DFT results

Q: What does DFT-r2SCAN give for LiNbO2 [P63/mmc]?
A: The cell volume V is 76.16 Å³ and the number of formula units Z is 2.

Q: What does DFT-r2SCAN give for Mg$_{2}$CdP$_{2}$ [P$\bar{3}$m1]?
A: The cell volume V (5 atoms) is 101.1 Å³ and the volume per atom is 20.22 Å³.

Q: What does PET-OMat-S (machine-learned potential) give for monoclinic Nb5TeSeS2 [Cm, no. 8]?
A: The cell volume V is 339.3 Å³ and the number of atoms in the cell is 18.

Task: estimate the DFT-r2SCAN result for Ga$_{2}$HfTaN$_{5}$ [Pm].
Answer: cell volume V 835.2 Å³ and number of formula units Z 8